Calculated properties

crystal & symmetry & case & functional & remark & result \\
\hline
tetragonal ordered InAs0.5P0.5 & P-4m2 & negative charge carriers (e⁻) & HSE06 with spin–orbit coupling & - & 900 K Seebeck coefficient when doped to 1e+18 carriers per cubic centimeter -285 μV K⁻¹; 900 K Seebeck coefficient when doped to 1e+19 carriers per cubic centimeter -125 μV K⁻¹ \\
triclinic AgIn3Se5 & P1 & negative charge carriers (e⁻) & r2SCAN with spin–orbit coupling & - & 900 K Seebeck coefficient when doped to 1e+18 carriers per cubic centimeter -374 μV K⁻¹; 900 K Seebeck coefficient when doped to 1e+19 carriers per cubic centimeter -196 μV K⁻¹; 900 K Seebeck coefficient when doped to 1e+20 carriers per cubic centimeter -72 μV K⁻¹ \\
2H-calcium digermanide & - & negative charge carriers (e⁻) & r2SCAN with spin–orbit coupling & The undoped crystal's own electrons and holes change the coefficient by 10 μV/K or more up to 10²¹ per cm³ at 300 K, up to 10²¹ at 600 K and up to 10²¹ at 900 K, and the second set's often at heavier doping and lower temperature too. Those values hang on the overlap, and on giving electrons and holes the same relaxation time. r2SCAN can close a real gap. HSE06 gives these bands no gap & 900 K Seebeck coefficient when doped to 1e+18 carriers per cubic centimeter -78 μV K⁻¹; 900 K Seebeck coefficient when doped to 1e+19 carriers per cubic centimeter -79 μV K⁻¹; 900 K Seebeck coefficient when doped to 1e+20 carriers per cubic centimeter -87 μV K⁻¹; 900 K Seebeck coefficient when doped to 1e+21 carriers per cubic centimeter -91 μV K⁻¹ \\
monoclinic Ga2Ge2O7 & C2/m & negative charge carriers (e⁻) & r2SCAN with spin–orbit coupling & - & 900 K Seebeck coefficient when doped to 1e+18 carriers per cubic centimeter -476 μV K⁻¹; 900 K Seebeck coefficient when doped to 1e+19 carriers per cubic centimeter -282 μV K⁻¹; 900 K Seebeck coefficient when doped to 1e+20 carriers per cubic centimeter -113 μV K⁻¹ \\
trigonal Ca2Bi2Se5 & P-3m1 & hole carriers & HSE06 with spin–orbit coupling & - & 900 K Seebeck coefficient when doped to 1e+18 carriers per cubic centimeter 250 μV K⁻¹; 900 K Seebeck coefficient when doped to 1e+19 carriers per cubic centimeter 353 μV K⁻¹; 900 K Seebeck coefficient when doped to 1e+20 carriers per cubic centimeter 172 μV K⁻¹; 900 K Seebeck coefficient when doped to 1e+21 carriers per cubic centimeter 86 μV K⁻¹ \\
trigonal SrMg2Sb2 & P-3m1 & hole carriers & HSE06 with spin–orbit coupling & - & 900 K Seebeck coefficient when doped to 1e+18 carriers per cubic centimeter 579 μV K⁻¹; 900 K Seebeck coefficient when doped to 1e+19 carriers per cubic centimeter 384 μV K⁻¹; 900 K Seebeck coefficient when doped to 1e+20 carriers per cubic centimeter 198 μV K⁻¹; 900 K Seebeck coefficient when doped to 1e+21 carriers per cubic centimeter 71 μV K⁻¹ \\
monoclinic ordered Ba0.2Ca0.8Te & C2/m & negative charge carriers (e⁻) & HSE06 with spin–orbit coupling & - & 900 K Seebeck coefficient when doped to 1e+18 carriers per cubic centimeter -623 μV K⁻¹; 900 K Seebeck coefficient when doped to 1e+19 carriers per cubic centimeter -426 μV K⁻¹; 900 K Seebeck coefficient when doped to 1e+20 carriers per cubic centimeter -233 μV K⁻¹; 900 K Seebeck coefficient when doped to 1e+21 carriers per cubic centimeter -71 μV K⁻¹ \\
triclinic BaAg2GeSe3S & P1 & negative charge carriers (e⁻) & HSE06 with spin–orbit coupling & - & 900 K Seebeck coefficient when doped to 1e+18 carriers per cubic centimeter -566 μV K⁻¹; 900 K Seebeck coefficient when doped to 1e+19 carriers per cubic centimeter -371 μV K⁻¹; 900 K Seebeck coefficient when doped to 1e+20 carriers per cubic centimeter -187 μV K⁻¹; 900 K Seebeck coefficient when doped to 1e+21 carriers per cubic centimeter -76 μV K⁻¹ \\
LaSi3N5 & P212121 & electrons & r2SCAN with spin–orbit coupling & - & 900 K Seebeck coefficient when doped to 1e+18 carriers per cubic centimeter -806 μV K⁻¹; 900 K Seebeck coefficient when doped to 1e+19 carriers per cubic centimeter -607 μV K⁻¹; 900 K Seebeck coefficient when doped to 1e+20 carriers per cubic centimeter -409 μV K⁻¹; 900 K Seebeck coefficient when doped to 1e+21 carriers per cubic centimeter -211 μV K⁻¹ \\
Y3In3TiS8 & R-3m & holes & HSE06 with spin–orbit coupling & - & 900 K Seebeck coefficient when doped to 1e+18 carriers per cubic centimeter 150 μV K⁻¹; 900 K Seebeck coefficient when doped to 1e+19 carriers per cubic centimeter 214 μV K⁻¹; 900 K Seebeck coefficient when doped to 1e+20 carriers per cubic centimeter 131 μV K⁻¹ \\
rhombohedral Ba3Al3P5 & R-3c & negative charge carriers (e⁻) & r2SCAN with spin–orbit coupling & - & 900 K Seebeck coefficient when doped to 1e+18 carriers per cubic centimeter -716 μV K⁻¹; 900 K Seebeck coefficient when doped to 1e+19 carriers per cubic centimeter -518 μV K⁻¹; 900 K Seebeck coefficient when doped to 1e+20 carriers per cubic centimeter -320 μV K⁻¹; 900 K Seebeck coefficient when doped to 1e+21 carriers per cubic centimeter -129 μV K⁻¹ \\
monoclinic Sr2InF7 & P21/c & negative charge carriers (e⁻) & r2SCAN with spin–orbit coupling & - & 900 K Seebeck coefficient when doped to 1e+18 carriers per cubic centimeter -571 μV K⁻¹; 900 K Seebeck coefficient when doped to 1e+19 carriers per cubic centimeter -374 μV K⁻¹; 900 K Seebeck coefficient when doped to 1e+20 carriers per cubic centimeter -188 μV K⁻¹ \\
1T-zirconium diselenide & - & hole carriers & HSE06 with spin–orbit coupling & - & 900 K Seebeck coefficient when doped to 1e+18 carriers per cubic centimeter 231 μV K⁻¹; 900 K Seebeck coefficient when doped to 1e+19 carriers per cubic centimeter 422 μV K⁻¹; 900 K Seebeck coefficient when doped to 1e+20 carriers per cubic centimeter 244 μV K⁻¹; 900 K Seebeck coefficient when doped to 1e+21 carriers per cubic centimeter 89 μV K⁻¹ \\
orthorhombic ordered Cd0.75Zn0.25O & Cmmm & negative charge carriers (e⁻) & r2SCAN with spin–orbit coupling & The undoped crystal's own electrons and holes change the coefficient by 10 μV/K or more up to 10¹⁸ per cm³ at 300 K, up to 10¹⁹ at 600 K and up to 10¹⁹ at 900 K, and the second set's often at heavier doping and lower temperature too. Those values hang on the gap, and on giving electrons and holes the same relaxation time. r2SCAN usually makes a gap too narrow. HSE06 gives these bands a gap of 0.92 eV & 900 K Seebeck coefficient when doped to 1e+18 carriers per cubic centimeter -36 μV K⁻¹; 900 K Seebeck coefficient when doped to 1e+19 carriers per cubic centimeter -54 μV K⁻¹; 900 K Seebeck coefficient when doped to 1e+20 carriers per cubic centimeter -75 μV K⁻¹ \\
Sr3ScRhO6 & R-3c & electrons & HSE06 with spin–orbit coupling & - & 900 K Seebeck coefficient when doped to 1e+18 carriers per cubic centimeter -863 μV K⁻¹; 900 K Seebeck coefficient when doped to 1e+19 carriers per cubic centimeter -665 μV K⁻¹; 900 K Seebeck coefficient when doped to 1e+20 carriers per cubic centimeter -466 μV K⁻¹; 900 K Seebeck coefficient when doped to 1e+21 carriers per cubic centimeter -268 μV K⁻¹ \\
trigonal neodymium oxysulfide & P-3m1 & hole carriers & r2SCAN with spin–orbit coupling & - & 900 K Seebeck coefficient when doped to 1e+18 carriers per cubic centimeter 738 μV K⁻¹; 900 K Seebeck coefficient when doped to 1e+19 carriers per cubic centimeter 540 μV K⁻¹; 900 K Seebeck coefficient when doped to 1e+20 carriers per cubic centimeter 344 μV K⁻¹; 900 K Seebeck coefficient when doped to 1e+21 carriers per cubic centimeter 163 μV K⁻¹ \\
Hf(CN2)2 & Pbcn & electrons & HSE06 with spin–orbit coupling & - & 900 K Seebeck coefficient when doped to 1e+18 carriers per cubic centimeter -724 μV K⁻¹; 900 K Seebeck coefficient when doped to 1e+19 carriers per cubic centimeter -526 μV K⁻¹; 900 K Seebeck coefficient when doped to 1e+20 carriers per cubic centimeter -332 μV K⁻¹; 900 K Seebeck coefficient when doped to 1e+21 carriers per cubic centimeter -162 μV K⁻¹ \\
monoclinic palladium(II) nitrate & P21/c & hole carriers & r2SCAN with spin–orbit coupling & - & 900 K Seebeck coefficient when doped to 1e+18 carriers per cubic centimeter 812 μV K⁻¹; 900 K Seebeck coefficient when doped to 1e+19 carriers per cubic centimeter 614 μV K⁻¹; 900 K Seebeck coefficient when doped to 1e+20 carriers per cubic centimeter 416 μV K⁻¹; 900 K Seebeck coefficient when doped to 1e+21 carriers per cubic centimeter 215 μV K⁻¹ \\
cubic silver molybdate & - & negative charge carriers (e⁻) & r2SCAN with spin–orbit coupling & - & 900 K Seebeck coefficient when doped to 1e+18 carriers per cubic centimeter -716 μV K⁻¹; 900 K Seebeck coefficient when doped to 1e+19 carriers per cubic centimeter -518 μV K⁻¹; 900 K Seebeck coefficient when doped to 1e+20 carriers per cubic centimeter -327 μV K⁻¹; 900 K Seebeck coefficient when doped to 1e+21 carriers per cubic centimeter -173 μV K⁻¹ \\
AgBiCr4O14 & I4 & electrons & HSE06 with spin–orbit coupling & The electrons are so heavy that they may hop rather than move in bands, which the calculation assumes & 900 K Seebeck coefficient when doped to 1e+18 carriers per cubic centimeter -817 μV K⁻¹; 900 K Seebeck coefficient when doped to 1e+19 carriers per cubic centimeter -619 μV K⁻¹; 900 K Seebeck coefficient when doped to 1e+20 carriers per cubic centimeter -421 μV K⁻¹; 900 K Seebeck coefficient when doped to 1e+21 carriers per cubic centimeter -223 μV K⁻¹ \\
monoclinic Ba3Al2P4 & C2/c & hole carriers & r2SCAN with spin–orbit coupling & - & 900 K Seebeck coefficient when doped to 1e+18 carriers per cubic centimeter 689 μV K⁻¹; 900 K Seebeck coefficient when doped to 1e+19 carriers per cubic centimeter 494 μV K⁻¹; 900 K Seebeck coefficient when doped to 1e+20 carriers per cubic centimeter 300 μV K⁻¹; 900 K Seebeck coefficient when doped to 1e+21 carriers per cubic centimeter 133 μV K⁻¹ \\
Sc2Te3 & P21/m & holes & r2SCAN with spin–orbit coupling & The undoped crystal's own electrons and holes change the coefficient by 10 μV/K or more up to 10¹⁸ per cm³ at 300 K, up to 10¹⁹ at 600 K and up to 10²⁰ at 900 K, and the second set's often at heavier doping and lower temperature too. Those values hang on the gap, and on giving electrons and holes the same relaxation time. r2SCAN usually makes a gap too narrow. HSE06 gives these bands a gap of 0.56 eV & 900 K Seebeck coefficient when doped to 1e+18 carriers per cubic centimeter 52 μV K⁻¹; 900 K Seebeck coefficient when doped to 1e+19 carriers per cubic centimeter 82 μV K⁻¹; 900 K Seebeck coefficient when doped to 1e+20 carriers per cubic centimeter 158 μV K⁻¹; 900 K Seebeck coefficient when doped to 1e+21 carriers per cubic centimeter 51 μV K⁻¹ \\
orthorhombic BaCaZnSb2 & Cmc21 & negative charge carriers (e⁻) & HSE06 with spin–orbit coupling & - & 900 K Seebeck coefficient when doped to 1e+18 carriers per cubic centimeter -92 μV K⁻¹; 900 K Seebeck coefficient when doped to 1e+19 carriers per cubic centimeter -254 μV K⁻¹; 900 K Seebeck coefficient when doped to 1e+20 carriers per cubic centimeter -145 μV K⁻¹ \\
monoclinic InGa2AlS6 & C2/c & hole carriers & HSE06 with spin–orbit coupling & - & 900 K Seebeck coefficient when doped to 1e+18 carriers per cubic centimeter 752 μV K⁻¹; 900 K Seebeck coefficient when doped to 1e+19 carriers per cubic centimeter 554 μV K⁻¹; 900 K Seebeck coefficient when doped to 1e+20 carriers per cubic centimeter 356 μV K⁻¹; 900 K Seebeck coefficient when doped to 1e+21 carriers per cubic centimeter 156 μV K⁻¹ \\
tetragonal ordered Ge0.5Si0.5O2 & I-4 & negative charge carriers (e⁻) & r2SCAN with spin–orbit coupling & - & 900 K Seebeck coefficient when doped to 1e+18 carriers per cubic centimeter -557 μV K⁻¹; 900 K Seebeck coefficient when doped to 1e+19 carriers per cubic centimeter -360 μV K⁻¹; 900 K Seebeck coefficient when doped to 1e+20 carriers per cubic centimeter -175 μV K⁻¹ \\
Ba3CaSn2O6 & P-3m1 & holes & r2SCAN with spin–orbit coupling & - & 900 K Seebeck coefficient when doped to 1e+18 carriers per cubic centimeter 638 μV K⁻¹; 900 K Seebeck coefficient when doped to 1e+19 carriers per cubic centimeter 440 μV K⁻¹; 900 K Seebeck coefficient when doped to 1e+20 carriers per cubic centimeter 249 μV K⁻¹; 900 K Seebeck coefficient when doped to 1e+21 carriers per cubic centimeter 94 μV K⁻¹ \\
hexagonal ordered MoSe0.5S1.5 & P-6m2 & negative charge carriers (e⁻) & r2SCAN with spin–orbit coupling & The undoped crystal's own electrons and holes change the coefficient by 10 μV/K or more up to 10¹⁹ per cm³ at 900 K, and the second set's often at heavier doping and lower temperature too. Those values hang on the gap, and on giving electrons and holes the same relaxation time. r2SCAN usually makes a gap too narrow & 900 K Seebeck coefficient when doped to 1e+18 carriers per cubic centimeter -332 μV K⁻¹; 900 K Seebeck coefficient when doped to 1e+19 carriers per cubic centimeter -500 μV K⁻¹; 900 K Seebeck coefficient when doped to 1e+20 carriers per cubic centimeter -318 μV K⁻¹; 900 K Seebeck coefficient when doped to 1e+21 carriers per cubic centimeter -143 μV K⁻¹ \\
Ba3Nb6Si4O26 & P-62m & holes & HSE06 with spin–orbit coupling & The holes are so heavy that they may hop rather than move in bands, which the calculation assumes & 900 K Seebeck coefficient when doped to 1e+18 carriers per cubic centimeter 820 μV K⁻¹; 900 K Seebeck coefficient when doped to 1e+19 carriers per cubic centimeter 622 μV K⁻¹; 900 K Seebeck coefficient when doped to 1e+20 carriers per cubic centimeter 423 μV K⁻¹; 900 K Seebeck coefficient when doped to 1e+21 carriers per cubic centimeter 220 μV K⁻¹ \\
triclinic Sr4Sn4O11 & P1 & hole carriers & HSE06 with spin–orbit coupling & - & 900 K Seebeck coefficient when doped to 1e+18 carriers per cubic centimeter 642 μV K⁻¹; 900 K Seebeck coefficient when doped to 1e+19 carriers per cubic centimeter 444 μV K⁻¹; 900 K Seebeck coefficient when doped to 1e+20 carriers per cubic centimeter 247 μV K⁻¹; 900 K Seebeck coefficient when doped to 1e+21 carriers per cubic centimeter 70 μV K⁻¹ \\
lanarkite-type Pb2O(SeO4) & - & negative charge carriers (e⁻) & HSE06 with spin–orbit coupling & - & 900 K Seebeck coefficient when doped to 1e+18 carriers per cubic centimeter -613 μV K⁻¹; 900 K Seebeck coefficient when doped to 1e+19 carriers per cubic centimeter -415 μV K⁻¹; 900 K Seebeck coefficient when doped to 1e+20 carriers per cubic centimeter -223 μV K⁻¹; 900 K Seebeck coefficient when doped to 1e+21 carriers per cubic centimeter -73 μV K⁻¹ \\
SrAgAlF6 & P-31c & holes & HSE06 with spin–orbit coupling & The holes are so heavy that they may hop rather than move in bands, which the calculation assumes & 900 K Seebeck coefficient when doped to 1e+18 carriers per cubic centimeter 888 μV K⁻¹; 900 K Seebeck coefficient when doped to 1e+19 carriers per cubic centimeter 689 μV K⁻¹; 900 K Seebeck coefficient when doped to 1e+20 carriers per cubic centimeter 491 μV K⁻¹; 900 K Seebeck coefficient when doped to 1e+21 carriers per cubic centimeter 291 μV K⁻¹ \\
cubic scandium pyrogermanate & Fd-3m & negative charge carriers (e⁻) & HSE06 with spin–orbit coupling & - & 900 K Seebeck coefficient when doped to 1e+18 carriers per cubic centimeter -834 μV K⁻¹; 900 K Seebeck coefficient when doped to 1e+19 carriers per cubic centimeter -635 μV K⁻¹; 900 K Seebeck coefficient when doped to 1e+20 carriers per cubic centimeter -437 μV K⁻¹; 900 K Seebeck coefficient when doped to 1e+21 carriers per cubic centimeter -241 μV K⁻¹ \\